First-principles data

| Crystal | Symmetry | Method | Result |
|---|---|---|---|
| NiAl$_8$MoTiTa | No. 156 | DFT-PBEsol | cell volume V (Z = 1) 178.2 Å³; volume per atom 14.85 Å³ |
| ZnMg$_5$O$_6$ | No. 12 | DFT-PBEsol | unit cell volume (24 atoms) 225.6 Å³; volume per atom 9.398 Å³ |